Simulation summary

* SrCuAlSi₂ (I4̄m2): DFT (r2SCAN) unit-cell volume (10 atoms) 184.4 Å³
* Au₃Zn₂ (C2/m): hybrid DFT (HSE06) unit-cell volume (Z = 2) 162.4 Å³